First-principles data

formula  symmetry  system  functional  remark  result
ordered In0.5Ga0.5P0.75As0.25  #115  -  LDA  -  cell volume per atom 23 A^3/atom
Au2SiSb  #166  -  r2SCAN  -  electron occupation of the 5p subshell per antimony atom 3.3; band center ε_5p − EF of occupied Sb states -3.48 eV
Ga3PtY4(101) surface  #44  terminated by Ga over Y and Pt  r2SCAN  -  work function Φ 4.1 eV
CuBaSi2P3  #11  Ge_{P} defect, Wyck. 4f, x/a = 0.38, y/b = 0.55, z/c = 0.25  r²SCAN with HSE06 band edges  further charges may be stable  number of unpaired electrons in the 0 charge state 1; number of unpaired electrons in the -1 charge state 0.00
AlZn2NaTe4  #121  -  HISS  -  electron band mass 0.16 mₑ
ordered Mg0.5Hg0.5Se  #31  electron transport  HSE06 + spin-orbit coupling  -  S (300 K, doping 1e+18 cm⁻³) -243 uV/K; S (300 K, doping 1e+19 cm⁻³) -88 uV/K; S (300 K, doping 1e+20 cm⁻³) -24 uV/K
AgLa2Sb4  #115  -  r²SCAN+rVV10  -  cell volume per atom 29 A^3/atom
Ca2NF  #227  F_{i} defect  r²SCAN with HSE06 band edges  -  number of unpaired electrons in the +2 charge state 1; number of unpaired electrons in the +1 charge state 0.00; number of unpaired electrons in the 0 charge state 1; number of unpaired electrons in the -1 charge state 0.00
SnHf2O  #43  under an applied pressure of 6 GPa  r2SCAN  -  average DOS within approximately ±0.2 eV of the Fermi level 0.226 states/eV per atom
ordered Ga0.5Al0.5N  #156  -  a search for hops corrected in HSE06 (with a learned potential, which alone relaxed some or all structures)  -  HSE06 diffusion barrier for interstitial copper along the most favourable path 0.778 eV
AuLaBaTe2Se  #63  -  r²SCAN + spin-orbit coupling  The undoped crystal's own electrons and holes change the coefficient by 10 μV/K or more up to 10¹⁸ per cm³ at 900 K, and the second set's often at heavier doping and lower temperature too. Those values hang on the gap, and on giving electrons and holes the same relaxation time. r2SCAN usually makes a gap too narrow. HSE06 gives these bands a gap of 1.31 eV  thermopower S (undoped, T = 900 K) -58 uV/K
CrMnSbF6  #15  -  r²SCAN+U  -  net magnetization 0.0 μB per atom
Ba2CaPd3O6  Fmmm  Ba vacancy, site 8h at 0 0.23 0  r²SCAN with HSE06 band edges  further charges may be stable  number of unpaired electrons in the -1 charge state 1; number of unpaired electrons in the -2 charge state 0.00
Cr2VC  #63  -  r2SCAN  -  lightness (L*) 81; a* 0.00; b* coordinate in CIELAB colour space 1; CIELAB chroma C* 1
Al2SbAs  P-4m2  C on Sb's site  HSE06  -  acceptor ionization energy (0/−) 0.05 eV; charge-state transition level (0/−) under the CBM 1.34 eV
VIn2Cl5  #44  -  r²SCAN+U+rVV10 shifted to the HSE06 gap  -  zero-frequency electronic refractive index 1.97; high-frequency dielectric constant 3.88; real refractive index (589 nm) 2.05; static electronic birefringence 0.027; optical anisotropy Δn (589 nm) 0.036; absorption threshold for vertical transitions at α = 1 μm⁻¹ 2.43 eV
ordered Mg0.5Zn0.5GeO3  #15  -  r2SCAN  -  u_rms(Ge) along a at 298 K 0.065 Å; rms vibrational amplitude of Ge in the b direction at 298 K 0.068 Å; r.m.s. amplitude of thermal vibration of Ge along the c-axis at T = 298 K 0.066 Å; u_rms(O) along a at 298 K 0.081 Å; rms vibrational amplitude of O in the b direction at 298 K 0.081 Å; r.m.s. amplitude of thermal vibration of O along the c-axis at T = 298 K 0.078 Å
InAg2BS4  #82  Vac_{Ag} (q = 0) defect  r²SCAN+rVV10  -  change in total cell magnetization due to one vacancy 0.00 μB
PdPt2Ca3Sr  #160  R3m ordered phase, 25% dissimilar pairs  HSE06  doubtful: it includes the strain energy of another functional's geometry  configurational energy relative to the ordered R3m structure containing 50% unlike pairs 5.584 meV atom⁻¹
YCuIn2  I4/mmm  -  r2SCAN  -  imaginary part of the interband dielectric function at 0.5 eV 47; imaginary part of the interband dielectric function at 0.75 eV 43; imaginary part of the interband dielectric function at 1 eV 46; imaginary part of the interband dielectric function at 1.25 eV 47; imaginary part of the interband dielectric function at 1.5 eV 33; imaginary part of the interband dielectric function at 2 eV 25
TbLiSe2  #166  Vac_{Li} defect  r²SCAN with HSE06 band edges  further charges may be stable; 4f levels left out  acceptor ionization energy (0/−) 0.03 eV; charge-state transition level (0/−) under the CBM 2.28 eV
NiFeP  #189  phosphorus 2p core state, reference: CoP, in space group 62  r2SCAN  -  EB referred to the Fermi level 129.52 eV; chemical shift of the core level 0.02 eV; ΔBE (initial-state contribution) -0.14 eV; final-state contribution to the core-level shift 0.16 eV
V2O5  C2/m  F on O's site, site 4i at 0.15 0 0.48  r²SCAN+rVV10 with HSE06 band edges  further charges may be stable  charge-state transition level (+/0) referenced to the VBM 2.62 eV; donor ionization energy (+/0) 0.52 eV
VTa2TiC4  #10  -  r2SCAN  -  bulk modulus B0 285 GPa